Computed values

With DFT (PBEsol), we obtain for Sn2SiGeSe8 (P-1) an average nearest-neighbor distance around Si (CN = 6) of 2.514 angstrom.